Compound & Symmetry & Method & Magnetic moment [μB/formula unit] \\
\hline
monoclinic rubidium europium fluoride RbEu$_2$F$_8$ & C2/m & r²SCAN & 0.00 \\